r2SCAN run on monoclinic Np2Tc3Si4 (neptunium technetium silicide) (space group P2_1/c) finished: elastic constant (C11) = 241 GPa, elastic constant (C12) = 71.3 GPa, elastic constant (C13) = 102 GPa, elastic constant (C22) = 282 GPa, elastic constant (C23) = 114 GPa, elastic constant (C33) = 232 GPa
r2SCAN run on FeCo4 (space group C2/m) finished: elastic constant (C11) = 394 GPa, elastic constant (C12) = 119 GPa, elastic constant (C13) = 96.9 GPa, elastic constant (C22) = 376 GPa, elastic constant (C23) = 110 GPa, elastic constant (C33) = 403 GPa
r2SCAN run on orthorhombic TaNiP2 (tantalum nickel phosphide) (space group Pnma) finished: resistivity times mean free path along worst axis = 35.2 ×10⁻¹⁶ Ω m²
r2SCAN run on tetragonal BaIn2O2 (barium indium oxide) (space group I4_1/amd), constrained to the BaAu2O2 lattice finished: density of states within about 0.2 eV of the Fermi level = 0.592 states/eV per atom
HSE06 run on trigonal CaCd2P2 (calcium cadmium phosphide) (space group P-3m1), (0001) surface plane, top layer Cd, then P, from the bulk band edges finished: surface electron affinity = 2.6 eV
PBEsol run on tetragonal PtCdAg2 intermetallic (space group P4mm) finished: elastic Debye temperature = 238.6 K
r²SCAN+rVV10 run on C16H22La2O14P4 (space group P-1) finished: electrons per atom (filled shells, C 2p) = 3.0, band centre from the valence band top (filled shells, C 2p) = -4.45 eV, electrons per atom (filled shells, P 3p) = 1.3, band centre from the valence band top (filled shells, P 3p) = -5.63 eV, electrons per atom (filled shells, O 2p) = 4.9, band centre from the valence band top (filled shells, O 2p) = -3.38 eV
r2SCAN run on orthorhombic PdCrO4 (palladium chromium oxide) (space group Cmmm), for T = 600 K finished: frequency below which heat is carried (50%) = 133 cm-1, frequency below which heat is carried (90%) = 293 cm-1
r2SCAN run on tetragonal LaIr2B2C (space group I4/mmm) finished: calculated band gap with spin-orbit coupling = 0.00 eV
r²SCAN+rVV10 shifted to the HSE06 gap run on Fr2ReBr6 (space group Fm-3m) finished: onset of direct absorption at 10 per μm = 3.13 eV, direct absorption at 589 nm = 0.00 per μm, efficiency of an ideal solar cell 0.5 μm thick by direct absorption = 2.6 %
r²SCAN+rVV10 run on monoclinic SmErNCl3 (space group C2/m) (remark: 4f levels left out) finished: calculated band gap = 2.4 eV
r2SCAN run on AlB7N8 (space group P3m1), +0.5% biaxial strain in the (0001) plane finished: lattice constant a = 2.633 Å, lattice constant c = 17.35 Å, density = 3.423 g/cm³, mean distance to the nearest neighbour = 1.574 Å, shortest distance from B to its first shell of neighbours = 1.532 Å, longest distance from B to its first shell of neighbours = 1.611 Å
PBE0 run on orthorhombic As2O5 (space group P2_12_12_1) finished: calculated band gap = 4.5 eV
r²SCAN+rVV10 run on monoclinic C6H2O2F4 (space group P2_1/c) finished: electron mass (at 22° from the normal to the bc plane) = 0.55 m_e, electron mass (along b) = 0.61 m_e, electron mass (at 6° from [10−1]) = 0.70 m_e
RPA@r²SCAN run on hexagonal HgP2 (mercury phosphide) (space group P6_3/mmc) (remark: doubtful: it includes the strain energy of another functional's geometry) finished: formation energy = 0.0 eV per atom
LDA run on rhombohedral Ag2MoBr6 (silver molybdenum bromide) (space group R-3) finished: density of states within about 0.2 eV of the Fermi level = 0.528 states/eV per atom, spin polarisation near the Fermi level = 99.75 %, largest spin moment on one atom = 1.661 μB
r2SCAN run on Sr2NH (space group R-3m) finished: electron Frohlich coupling = 1.68, electron polaron binding = 125 meV, electron polaron mass = 0.97 m_e, mean longitudinal polar phonon = 73 meV
r²SCAN+U run on orthorhombic MgCr2O4 (magnesium chromium oxide) (space group Cmcm) finished: mean phonon frequency (Mg) = 279 cm-1, mean phonon frequency (Cr) = 322 cm-1, mean phonon frequency (O) = 479 cm-1
r2SCAN run on Ti4Nb2In2C (space group I4/mmm) finished: states at the Fermi level per eV per atom of its element (Ti 3d) = 0.94, states at the Fermi level per eV per atom of its element (Nb 4d) = 0.71, states at the Fermi level per eV per atom of its element (In 5s) = 0.017, states at the Fermi level per eV per atom of its element (In 5p) = 0.10, states at the Fermi level per eV per atom of its element (C 2p) = 0.12
r²SCAN+rVV10 run on orthorhombic AuTl2Bi intermetallic (space group Cmcm) finished: density = 12.53 g/cm³, energy above competing phases = 60 meV/atom, cohesive energy = 2.74 eV/atom, states at Fermi level = 0.44 per eV per atom
r²SCAN with HSE06 band edges run on rhombohedral Y4Ti3GeO14 (space group R-3m), vanadium-for-Ti substitution finished: unpaired electrons (charge +1) = 0.00, unpaired electrons (charge 0) = 1, unpaired electrons (charge -1) = 2
r2SCAN run on monoclinic Ca6Ag3Sn5 intermetallic (space group Cm) finished: bulk modulus = 46 GPa
r2SCAN run on orthorhombic SmPS (space group Pnma), for T = 600 K finished: median speed (heat carriers along the best direction) = 1.9 km/s, median lifetime (heat carriers along the best direction) = 5.5 ps
r2SCAN run on orthorhombic LuNiGe3 (lutetium nickel germanide) (space group Cmmm) finished: states at the Fermi level per eV per atom of its element (Lu 5d) = 0.41, states at the Fermi level per eV per atom of its element (Lu 4f) = 0.002, states at the Fermi level per eV per atom of its element (Ni 3d) = 0.26, states at the Fermi level per eV per atom of its element (Ge 4s) = 0.026, states at the Fermi level per eV per atom of its element (Ge 4p) = 0.14
r2SCAN run on FrZn4P3 (space group P4/mmm) finished: electrons per atom (filled shells, Zn 3d) = 10, band centre from the valence band top (filled shells, Zn 3d) = -7.38 eV, electrons per atom (filled shells, P 3p) = 4.7, band centre from the valence band top (filled shells, P 3p) = -2.79 eV
r2SCAN run on tetragonal ScHf2Ru3 intermetallic (space group P4/mmm) finished: unscreened plasma energy of free electrons = 5.42 eV, least unscreened plasma energy over polarisations = 5.30 eV, lowest plasmon = 12.37 eV, sunlight absorbed by an opaque piece = 47 %, daylight through a 10 nm film = 24 %, width of hyperbolic range = 0.00 eV
r2SCAN run on rhombohedral LiAl2SbO6 (space group R3) finished: electron effective mass = 0.48 electron masses
r2SCAN run on orthorhombic SrNbO3 (strontium niobium oxide) (space group Pnma) finished: plasma frequency = 4.71 eV, rms Fermi velocity = 6.67 ×10⁵ m/s, resistivity times mean free path = 14.9 ×10⁻¹⁶ Ω m², lowest plasma frequency = 4.68 eV, highest plasma frequency = 4.72 eV, resistivity times mean free path along best axis = 14.7 ×10⁻¹⁶ Ω m²
r2SCAN run on tetragonal ScMgIrPt intermetallic (space group P4mm) finished: formation energy = -1.0 eV per atom
r2SCAN run on Ca2ScSbO6 (space group P21/m) finished: elastic constant (C46) = -1.9 GPa
r2SCAN run on monoclinic Mg3Pd2Ga4 intermetallic (space group C2/m) finished: bulk modulus = 87 GPa
r²SCAN shifted to the HSE06 gap run on orthorhombic K2SeO4 (space group Fddd) finished: refractive index at long wavelengths = 1.56, electronic permittivity = 2.42, refractive index at 589 nm = 1.57, birefringence at long wavelengths = 0.013, birefringence at 589 nm = 0.014, Abbe number = 59; vs experiment: K2SeO4 (Pnma): refractive index = 1.5352 (at 589 nm, least principal value)